Simulation summary

formula; symmetry; system; experiment; theory; remark; result
As2BaMn2(001) slab; I4/mmm; a half-occupied layer of Ba termination above As, from the bulk band edges; -; r2SCAN; The ionisation energy lies outside the usual range, so it may be wrong; surface electron affinity 0.78 eV
NiPdY2; P21/m; -; -; r2SCAN; -; "interband ε2 (3 eV) 11; interband ε2 (5 eV) 6.5"
S2Tb; P21/c; -; -; r²SCAN + spin-orbit coupling; The undoped crystal's own electrons and holes change the coefficient by 10 μV/K or more up to 10¹⁸ per cm³ at 600 K and up to 10¹⁹ at 900 K, and the second set's often at heavier doping and lower temperature too. Those values hang on the gap, and on giving electrons and holes the same relaxation time. r2SCAN usually makes a gap too narrow. In the DFT code and without spin-orbit coupling, HSE06 gives these bands a gap of 1.06 eV; "undoped Seebeck coefficient (best conducting, 600 K) 286 μV/K; undoped Seebeck coefficient (best conducting, 900 K) 224 μV/K; undoped Seebeck coefficient (second, 600 K) 41 μV/K; undoped Seebeck coefficient (second, 900 K) 44 μV/K; undoped Seebeck coefficient (third, 600 K) -608 μV/K; undoped Seebeck coefficient (third, 900 K) -447 μV/K"
As4MgSn2Zn; I-4; -; -; r²SCAN + spin-orbit coupling; The undoped crystal's own electrons and holes change the coefficient by 10 μV/K or more up to 10¹⁹ per cm³ at 900 K, and the second set's often at heavier doping and lower temperature too. Those values hang on the gap, and on giving electrons and holes the same relaxation time. r2SCAN usually makes a gap too narrow. HSE06 gives these bands a gap of 0.93 eV; "undoped conductivity over relaxation time (a, 300 K) 1.6e-05 ×10¹⁸ per Ω m s; undoped conductivity over relaxation time (a, 600 K) 0.012 ×10¹⁸ per Ω m s; undoped conductivity over relaxation time (a, 900 K) 0.14 ×10¹⁸ per Ω m s; undoped conductivity over relaxation time (c, 300 K) 1.5e-05 ×10¹⁸ per Ω m s; undoped conductivity over relaxation time (c, 600 K) 0.012 ×10¹⁸ per Ω m s; undoped conductivity over relaxation time (c, 900 K) 0.13 ×10¹⁸ per Ω m s"
CoFe; Amm2; -; CoFe (phase not stated): band gap = 0 eV (metallic, no gap); r2SCAN; -; calculated band gap 0.00 eV
Ca2LaNSn; P4/mmm; -; -; r2SCAN; -; "field gradient Vzz (Ca) -7.08 ×10²¹ V/m²; field gradient's asymmetry (Ca) 0.01; quadrupole coupling size (Ca) 6.99 MHz; highest NQR line (Ca) 1.50 MHz; field gradient Vzz (La) -27.6 ×10²¹ V/m²; field gradient's asymmetry (La) 0.00"
AgCu3Ir; Cm; +2.4% equibiaxial strain in (001); -; PBEsol; without LO-TO splitting; highest zone-center phonon 249 cm-1
FeNaO2; P41212; Fe–Na antisite pair, charge: 0; -; r²SCAN+U; -; energy to exchange two nearby atoms 2.20 eV
Fm-3m PbSe(110) on Imma BaPbO3(121); -; -; -; r²SCAN+rVV10; -; "work of separation 1.17 J/m²; shortest distance across 1.80 Å"
monoclinic ErLiO2; -; temperature: 600 K; -; r2SCAN; -; "cubic forces at classical thermal displacements percent of harmonic 24; four phonon percent of heat carrying phonons scattering 9; tunnelling percent of conductivity 21"
Cd8S5SeTe2; Pmm2; manganese replacing cadmium (MnCd) (site 1 of 6), 1 in every 16 substituted; -; r2SCAN; -; "calculated widest gap near the Fermi level 0.787 eV; calculated gap between filled and empty levels 0.787 eV"
IrMnO6Sr(0001) slab; P312; a half-occupied layer of Sr termination above 3 O; -; r²SCAN+U; -; outer atoms move out from slab middle (Sr) -0.46 Å
CuDy2RbSe4; Cmcm; -; -; r²SCAN+rVV10; -; "field gradient Vzz (Rb) -1.38 ×10²¹ V/m²; field gradient's asymmetry (Rb) 0.73; quadrupole coupling size (Rb) 4.46 MHz; highest NQR line (Rb) 2.42 MHz; field gradient Vzz (Cu) -2.58 ×10²¹ V/m²; field gradient's asymmetry (Cu) 0.96"
IOY; R-3m; +1.2% equibiaxial strain in (0001); -; SevenNet-l3i5+D3(BJ) (machine-learned potential); -; volume 23.5 Å³/atom
AlIrRh2; I4/mmm; -; -; r2SCAN; -; "plasma frequency 3.39 eV; rms Fermi velocity 3.60 ×10⁵ m/s; resistivity times mean free path 17.9 ×10⁻¹⁶ Ω m²; lowest plasma frequency 3.38 eV; highest plasma frequency 3.41 eV; resistivity times mean free path along best axis 17.4 ×10⁻¹⁶ Ω m²"
AlLi5S4; Pmmn; -; -; r²SCAN shifted to the HSE06 gap; -; "refractive index at 589 nm (along a) 1.99; refractive index at 589 nm (along b) 2.02; refractive index at 589 nm (along c) 1.98"
InN2V4Zn; P-6m2; -; -; SevenNet-0 (machine-learned potential); -; "shear modulus (Hill average) 32.70 GPa; Young's modulus (Hill average) 90.16 GPa; elastic constant C11 150.8 GPa; elastic constant C12 93.26 GPa; elastic constant C13 110.7 GPa; elastic constant C33 209.1 GPa"
GdO6OsSr2; P21/c; -; -; r2SCAN; -; volume 14.1 Å³/atom
Au2La3Sn4; C2/m; -; -; r2SCAN; -; calculated band gap with spin-orbit coupling 0.00 eV
GeTe3Y4; Cmmm; -; -; r²SCAN+rVV10; -; "elastic constant (C11) 115 GPa; elastic constant (C12) 21.4 GPa; elastic constant (C13) 62.7 GPa; elastic constant (C22) 157 GPa; elastic constant (C23) 19.5 GPa; elastic constant (C33) 120 GPa"
CsPbBr3; P4/mbm; -; CsPbBr3 (orthorhombic, Pnma): density = 4.87 g/cm³ (300 K); r²SCAN+rVV10; -; "energy above hull 19 meV/atom; cohesive energy 3.14 eV/atom; density 4.87 g/cm³; formation energy with spin-orbit coupling -1.416 eV/atom"
MnRh14Cu; P4/mmm; -; -; r2SCAN; -; states at the Fermi level 1.26 per eV per atom
MgPd4Sc3; R-3m; -; -; r2SCAN; -; "plasma frequency 5.63 eV; rms Fermi velocity 6.11 ×10⁵ m/s; resistivity times mean free path 9.90 ×10⁻¹⁶ Ω m²; lowest plasma frequency 5.62 eV; highest plasma frequency 5.65 eV; resistivity times mean free path along best axis 9.88 ×10⁻¹⁶ Ω m²"
CoOs(NH3)6(SCN)6; P-1; -; -; r²SCAN+rVV10; -; formation energy -0.15 eV/atom